Within DFT-PBE, RhCu (No. 123) is found to have a conventional cell volume (2 atoms) of 26.43 Å³.
MnSnSb2O8 (Cmmm) was studied in DFT-PBEsol (remark: not the ground state), where its conventional cell volume equals 285.9 Å³ and its number of atoms in the cell equals 24.
HfBeB (P-6m2) was studied in r2SCAN+rVV10, where its conventional cell volume equals 33.54 Å³, its number of formula units Z equals 1 and its volume per atom equals 11.18 Å³.
Within optB86b-vdW, olivine-type Cd2GeO4 (Pnma) is found to have a conventional cell volume (28 atoms) of 388.9 Å³.
Within r2SCAN+rVV10, Rb2HgIn2I6 (P-1) is found to have a conventional cell volume (11 atoms) of 453.5 Å³.
ScTi2NbC4 (Imma) was studied in DFT-HSE06, where its conventional cell volume (Z = 4) equals 344.6 Å³.
Within DFT-PBEsol, SrBaSb₂O₆ (No. 8) is found to have a conventional cell volume (20 atoms) of 293.3 Å³.
Within r2SCAN+rVV10, KSbCl₄ (No. 40) is found to have a conventional cell volume of 675.8 Å³, a number of atoms in the cell of 24 and a volume per atom of 28.16 Å³.